CaGa15Sb15Te (space group R3m) | r2SCAN+rVV10 | net moment per formula unit 0.00 μB
CuAgSe4O10 (space group P-1) | PBEsol+U | net moment per formula unit 0.00 μB
triclinic Ag₂Mo₂O₇ | HSE06 | net moment per formula unit 0.00 μB
NiCu (space group Pm3̄m) | PBE | net moment per formula unit 0.16 μB
PtNi₃ (space group Pmmm) | SCAN | net moment per formula unit 2.86 μB
Nb₂CrB₂ (space group P4/mbm) | r2SCAN (remark: the magnetic order is undecided) | net moment per formula unit 0.16 μB
Co2CuAl (space group P4/mmm) | mBEEF (remark: another spin order may be lower) | net moment per formula unit 2.18 μB
Na₄Ge₂Si₃O₁₂ (space group R3̄c) | r2SCAN | net moment per formula unit 0.00 μB
LiNi2O4 (space group Fd-3m) | r2SCANh | net moment per formula unit 0.00 μB
Li₃Mn₃O₈ (space group Pmna) | r2SCAN | net moment per formula unit 8.00 μB
NiP2TeO9 (space group Pnma) | r2SCAN+U | net moment per formula unit 0.00 μB
Mn₃TeO₈ (space group Cmc2₁) | r2SCAN+U | net moment per formula unit 0.00 μB